Calculated properties

Within DFT (r2SCAN), SrZn2As2 [P-3m1] is found to have a hole effective mass in the Fröhlich model of 0.30 m0 and an electron effective mass in the Fröhlich model of 0.22 m0. Within DFT (r2SCAN), corundum-type Mg₄Nb₂O₉ is found to have a hole effective mass in the Fröhlich model of 2.7 m0 and an electron effective mass in the Fröhlich model of 1.6 m0.